Calculated properties

1. cubic BAs [F-43m]: r2SCAN's harmonic phonons, and in part a learned potential's expansion of a structure that it relaxed and DFT didn't zero-point correction to Eg calculated with r2SCAN phonons -90 meV, band gap renormalization at 300 K relative to the static lattice (r2SCAN phonons) -115 meV, slope of Eg(T) near 300 K with phonons from r2SCAN -0.164 meV/K